Calculated properties

When triclinic C11H20Cl3GaN2 (P-1) is calculated with r2SCAN+rVV10, the density of states effective mass for electrons is 5.8 mₑ, the effective density of states for electrons at T = 300 K is 3.5e+20 cm⁻³, the gap to the next-higher conduction band is 0.00 eV, the hole effective mass m_h* is 11 mₑ, the density-of-states mass m_d* for holes is 7.1 mₑ and the N_v at 300 K is 4.8e+20 cm⁻³.
We ran r2SCAN+rVV10 on orthorhombic Ba1 S4 Tb2 (Pnma) and found that its density of states effective mass for electrons is 0.57 mₑ, its effective density of states for electrons at T = 300 K is 1.1e+19 cm⁻³, its gap to the next-higher conduction band is 0.28 eV, its hole effective mass m_h* is 1.0 mₑ, its density-of-states mass m_d* for holes is 1.4 mₑ and its N_v at 300 K is 4.1e+19 cm⁻³.
We ran r²SCAN on CsNa2AuO2 (Pnnm) and found that its density of states effective mass for electrons is 2.0 mₑ, its effective density of states for electrons at T = 300 K is 7.2e+19 cm⁻³, its gap to the next-higher conduction band is 0.00 eV, its hole effective mass m_h* is 8.7 mₑ, its density-of-states mass m_d* for holes is 12 mₑ and its N_v at 300 K is 1.1e+21 cm⁻³.
We ran r2SCAN+U on Ba3CrO5 (I4/mcm) and found that its density of states effective mass for electrons is 1.3 mₑ, its effective density of states for electrons at T = 300 K is 3.6e+19 cm⁻³, its energy distance to the next-lowest conduction band with the same spin orientation is 0.74 eV, its hole effective mass m_h* is 20 mₑ, its density-of-states mass m_d* for holes is 19 mₑ and its N_v at 300 K is 2.1e+21 cm⁻³.
When monoclinic Al1 Na4 O8 V3 (C2/m) is calculated with r2SCAN+U, the density of states effective mass for electrons is 2.5 mₑ, the effective density of states for electrons at T = 300 K is 1e+20 cm⁻³, the energy distance to the next-lowest conduction band with the same spin orientation is 0.36 eV, the spin splitting between the conduction band edges is 0.18 eV, the hole effective mass m_h* is 3.8 mₑ and the density-of-states mass m_d* for holes is 3.8 mₑ.
We ran r2SCAN+rVV10 on trigonal Ag1 Se2 Y1 (P3m1) and found that its density of states effective mass for electrons is 2.4 mₑ, its effective density of states for electrons at T = 300 K is 9.5e+19 cm⁻³, its gap to the next-higher conduction band is 1.49 eV, its hole effective mass m_h* is 0.79 mₑ, its density-of-states mass m_d* for holes is 2.3 mₑ and its N_v at 300 K is 8.8e+19 cm⁻³.
When monoclinic O12 P4 V1 (C2/c) is calculated with r2SCAN+U, the density of states effective mass for electrons is 29 mₑ, the effective density of states for electrons at T = 300 K is 4e+21 cm⁻³, the energy distance to the next-lowest conduction band with the same spin orientation is 0.00 eV, the hole effective mass m_h* is 21 mₑ, the density-of-states mass m_d* for holes is 16 mₑ and the N_v at 300 K is 1.6e+21 cm⁻³.
We ran r²SCAN on orthorhombic N4 Na2 Re1 Tm1 (Pmn2_1) and found that its density of states effective mass for electrons is 7.6 mₑ, its effective density of states for electrons at T = 300 K is 5.2e+20 cm⁻³, its gap to the next-higher conduction band is 0.00 eV, its hole effective mass m_h* is 5.0 mₑ, its density-of-states mass m_d* for holes is 14 mₑ and its N_v at 300 K is 1.3e+21 cm⁻³.
When HgInS (C2/m) is calculated with r2SCAN+rVV10, the density of states effective mass for electrons is 0.70 mₑ, the effective density of states for electrons at T = 300 K is 1.5e+19 cm⁻³, the gap to the next-higher conduction band is 0.95 eV, the hole effective mass m_h* is 0.28 mₑ, the density-of-states mass m_d* for holes is 0.51 mₑ and the N_v at 300 K is 9.1e+18 cm⁻³.
When C9H14ClNO6 (C2/c) is calculated with r2SCAN+rVV10, the density of states effective mass for electrons is 8.8 mₑ, the effective density of states for electrons at T = 300 K is 6.6e+20 cm⁻³, the gap to the next-higher conduction band is 0.00 eV, the hole effective mass m_h* is 15 mₑ, the density-of-states mass m_d* for holes is 17 mₑ and the N_v at 300 K is 1.7e+21 cm⁻³.
When C5H6O4Zn (P2/c) is calculated with r2SCAN+rVV10, the density of states effective mass for electrons is 3.9 mₑ, the effective density of states for electrons at T = 300 K is 1.9e+20 cm⁻³, the gap to the next-higher conduction band is 0.00 eV, the hole effective mass m_h* is 6.8 mₑ, the density-of-states mass m_d* for holes is 6.1 mₑ and the N_v at 300 K is 3.8e+20 cm⁻³.
When cubic CuBr (copper(I) bromide) (Fm-3m) is calculated with r²SCAN, the density of states effective mass for electrons is 0.72 mₑ, the effective density of states for electrons at T = 300 K is 1.5e+19 cm⁻³, the hole effective mass m_h* is 0.85 mₑ, the density-of-states mass m_d* for holes is 6.8 mₑ, the N_v at 300 K is 4.5e+20 cm⁻³ and the energy separation between the two highest valence bands is 0.00 eV. In the lab, CuBr (F-43m) shows a hole mass of 1.4 m_e.
We ran r2SCAN+U+rVV10 on triclinic As4 H10 Mn1 O16 (P-1) and found that its density of states effective mass for electrons is 0.50 mₑ, its effective density of states for electrons at T = 300 K is 8.9e+18 cm⁻³, its energy distance to the next-lowest conduction band with the same spin orientation is 1.42 eV, its density-of-states mass m_d* for holes is 15 mₑ, its N_v at 300 K is 1.4e+21 cm⁻³ and its energy offset ΔE to the next same-spin valence band is 0.20 eV.
We ran r2SCAN+rVV10 on C17H18OS2 (Iba2) and found that its density of states effective mass for electrons is 3.7 mₑ, its effective density of states for electrons at T = 300 K is 1.8e+20 cm⁻³, its gap to the next-higher conduction band is 0.11 eV, its hole effective mass m_h* is 8.1 mₑ, its density-of-states mass m_d* for holes is 7.9 mₑ and its N_v at 300 K is 5.5e+20 cm⁻³.
We ran r²SCAN on tetragonal Ag2 Ba2 F2 S1 Se1 (P4mm) and found that its density of states effective mass for electrons is 0.39 mₑ, its effective density of states for electrons at T = 300 K is 6e+18 cm⁻³, its gap to the next-higher conduction band is 1.22 eV, its hole effective mass m_h* is 1.0 mₑ, its density-of-states mass m_d* for holes is 3.2 mₑ and its N_v at 300 K is 1.4e+20 cm⁻³.
We ran r2SCAN+rVV10 on RbInNpCl6 (P42nm) and found that its density of states effective mass for electrons is 15 mₑ, its effective density of states for electrons at T = 300 K is 1.5e+21 cm⁻³, its energy distance to the next-lowest conduction band with the same spin orientation is 0.00 eV, its spin splitting between the conduction band edges is 0.55 eV, its hole effective mass m_h* is 3.3 mₑ and its density-of-states mass m_d* for holes is 2.7 mₑ.
We ran r2SCAN+rVV10 on trigonal Hg1 I6 In1 Zr1 (P312) and found that its density of states effective mass for electrons is 3.5 mₑ, its effective density of states for electrons at T = 300 K is 1.7e+20 cm⁻³, its energy distance to the next-lowest conduction band with the same spin orientation is 0.58 eV, its hole effective mass m_h* is 5.9 mₑ, its density-of-states mass m_d* for holes is 10 mₑ and its N_v at 300 K is 8.2e+20 cm⁻³.
We ran r2SCAN+U on tetragonal Cs1 F8 Rb2 U1 (I-4m2) and found that its density of states effective mass for electrons is 29 mₑ, its effective density of states for electrons at T = 300 K is 4e+21 cm⁻³, its energy distance to the next-lowest conduction band with the same spin orientation is 0.00 eV, its spin splitting between the conduction band edges is 0.71 eV, its density-of-states mass m_d* for holes is 22 mₑ and its N_v at 300 K is 2.6e+21 cm⁻³.
When monoclinic Ag2 O12 Te4 W1 (C2/c) is calculated with r²SCAN, the density of states effective mass for electrons is 8.1 mₑ, the effective density of states for electrons at T = 300 K is 5.8e+20 cm⁻³, the gap to the next-higher conduction band is 0.00 eV, the hole effective mass m_h* is 12 mₑ, the density-of-states mass m_d* for holes is 12 mₑ and the N_v at 300 K is 1e+21 cm⁻³.
We ran r²SCAN on triclinic Mo1 O12 Se3 Y2 (P-1) and found that its density of states effective mass for electrons is 9.6 mₑ, its effective density of states for electrons at T = 300 K is 7.4e+20 cm⁻³, its gap to the next-higher conduction band is 0.03 eV, its hole effective mass m_h* is 5.8 mₑ, its density-of-states mass m_d* for holes is 6.2 mₑ and its N_v at 300 K is 3.9e+20 cm⁻³.
When monoclinic C2H4N2O2 (P2_1/c) is calculated with r2SCAN+rVV10, the density of states effective mass for electrons is 2.6 mₑ, the effective density of states for electrons at T = 300 K is 1e+20 cm⁻³, the gap to the next-higher conduction band is 0.06 eV, the hole effective mass m_h* is 4.2 mₑ, the density-of-states mass m_d* for holes is 7.7 mₑ and the N_v at 300 K is 5.3e+20 cm⁻³.
We ran r2SCAN+U on monoclinic C1 Cr1 Na2 O7 P1 (P2_1/m) and found that its density of states effective mass for electrons is 12 mₑ, its effective density of states for electrons at T = 300 K is 1.1e+21 cm⁻³, its energy distance to the next-lowest conduction band with the same spin orientation is 0.00 eV, its hole effective mass m_h* is 38 mₑ, its density-of-states mass m_d* for holes is 21 mₑ and its N_v at 300 K is 2.4e+21 cm⁻³.
We ran r2SCAN+U on monoclinic Mg3 O4 V1 (P2/c) and found that its density of states effective mass for electrons is 0.38 mₑ, its effective density of states for electrons at T = 300 K is 5.8e+18 cm⁻³, its energy distance to the next-lowest conduction band with the same spin orientation is 1.05 eV, its hole effective mass m_h* is 17 mₑ, its density-of-states mass m_d* for holes is 16 mₑ and its N_v at 300 K is 1.5e+21 cm⁻³.
When monoclinic Bi1 Na3 Np2 Se6 (C2/m) is calculated with r2SCAN+rVV10, the density of states effective mass for electrons is 2.0 mₑ, the effective density of states for electrons at T = 300 K is 7.1e+19 cm⁻³, the energy distance to the next-lowest conduction band with the same spin orientation is 0.02 eV, the hole effective mass m_h* is 11 mₑ, the density-of-states mass m_d* for holes is 14 mₑ and the N_v at 300 K is 1.3e+21 cm⁻³.
When tetragonal RbCa2Nb3O10 (rubidium calcium niobate) (P4/mmm) is calculated with r²SCAN, the density of states effective mass for electrons is 0.91 mₑ, the effective density of states for electrons at T = 300 K is 2.2e+19 cm⁻³, the gap to the next-higher conduction band is 0.09 eV, the hole effective mass m_h* is 3.5 mₑ, the density-of-states mass m_d* for holes is 9.3 mₑ and the N_v at 300 K is 7.1e+20 cm⁻³.
When monoclinic La1 Na1 Se4 Sr2 (P2/m) is calculated with r2SCAN+rVV10, the density of states effective mass for electrons is 0.72 mₑ, the effective density of states for electrons at T = 300 K is 1.5e+19 cm⁻³, the gap to the next-higher conduction band is 1.37 eV, the hole effective mass m_h* is 1.3 mₑ, the density-of-states mass m_d* for holes is 2.2 mₑ and the N_v at 300 K is 8.2e+19 cm⁻³.
We ran r²SCAN on monoclinic H1 O7 Rb1 S2 (P2_1/c) and found that its density of states effective mass for electrons is 0.64 mₑ, its effective density of states for electrons at T = 300 K is 1.3e+19 cm⁻³, its gap to the next-higher conduction band is 0.57 eV, its density-of-states mass m_d* for holes is 21 mₑ, its N_v at 300 K is 2.4e+21 cm⁻³ and its energy separation between the two highest valence bands is 0.00 eV.
We ran r2SCAN+U on tetragonal Ca1 Fe1 Mg30 O32 (P4/mmm) and found that its density of states effective mass for electrons is 1.3 mₑ, its effective density of states for electrons at T = 300 K is 3.8e+19 cm⁻³, its energy distance to the next-lowest conduction band with the same spin orientation is 0.00 eV, its spin splitting between the conduction band edges is 0.00 eV, its density-of-states mass m_d* for holes is 13 mₑ and its N_v at 300 K is 1.2e+21 cm⁻³.
When monoclinic Br8 Mn3 Tl2 (C2/m) is calculated with r2SCAN+U+rVV10, the density of states effective mass for electrons is 4.8 mₑ, the effective density of states for electrons at T = 300 K is 2.7e+20 cm⁻³, the energy distance to the next-lowest conduction band with the same spin orientation is 0.01 eV, the hole effective mass m_h* is 2.7 mₑ, the density-of-states mass m_d* for holes is 3.4 mₑ and the N_v at 300 K is 1.6e+20 cm⁻³.
We ran r²SCAN on monoclinic B2 Na3 O6 Sc1 (P2_1/c) and found that its density of states effective mass for electrons is 0.65 mₑ, its effective density of states for electrons at T = 300 K is 1.3e+19 cm⁻³, its gap to the next-higher conduction band is 0.30 eV, its hole effective mass m_h* is 2.5 mₑ, its density-of-states mass m_d* for holes is 4.6 mₑ and its N_v at 300 K is 2.5e+20 cm⁻³.